Rb4ThMo4O16 (space group #15), missing Rb atom, site (0.23, 0.25, 0.65), multiplicity 8, Wyckoff letter f; r2SCAN with HSE06 band edges; number of singly occupied orbitals in the +1 charge state 0.00; number of singly occupied orbitals in the 0 charge state 1; number of singly occupied orbitals in the -1 charge state 0.00
Ba6P3Br2Cl (space group #164); r2SCAN+rVV10; density of states effective mass for electrons 1.1 m_0; effective conduction band density of states (300 K) 3.1e+19 per cm³; energy of the next conduction band above the lowest one 0.12 eV; hole effective mass mh* 4.5 m_0; density-of-states mass md* for holes 9.8 m_0; effective density of states in the valence band at 300 K 7.8e+20 per cm³
C15H19NO (space group P-1); r2SCAN+rVV10; calculated VBM–CBM gap 2.61 eV
Ti2In3 (space group #83); r2SCAN; calculated VBM–CBM gap 0.00 eV
Pa2O2SeS2 (space group #166); r2SCAN+rVV10; protactinium electric field gradient (Vzz) 66.8 ×10²¹ V/m²; Pa-site field-gradient asymmetry parameter 0.00; oxygen electric field gradient (Vzz) -2.60 ×10²¹ V/m²; O-site field-gradient asymmetry parameter 0.00; absolute value of the nuclear quadrupole coupling constant of oxygen 1.61 MHz; max. NQR freq. (O) 0.483 MHz
Ca2CoAlO5 (space group #1); r2SCAN+U; nearest-neighbour Al–O distance 1.73 Å; nearest-neighbour Co–O distance 1.86 Å; nearest-neighbour Ca–O distance 2.27 Å
(1 0 0) Hg2CdTeSe2 surface (space group #36); r2SCAN+rVV10; γ_surf 0.26 J m-2
SrIr3B2 (space group #191); r2SCAN; unscreened intraband plasma energy 4.05 eV; lowest bare plasma energy over all polarisations 3.94 eV; energy of the lowest plasmon mode 15.85 eV; solar absorptance of an opaque sample 52 %; visible light transmission (VLT) through a 10 nm film 30 %; hyperbolic window width 0.00 eV
Sr2CuF6 (space group Cmce); r2SCAN; C44 34.3 GPa; C55 30.7 GPa; C66 29.9 GPa
LaMgCu2Zn2 (space group #164); r2SCAN; formation energy per atom -0.23 eV per atom
PdPtCuSn (space group F-43m); r2SCAN; density of states at the Fermi level 0.37 per eV per atom
RbCeTiSe4 (space group #11); r2SCAN+rVV10; net magnetic moment μ 0.14 μ_B/atom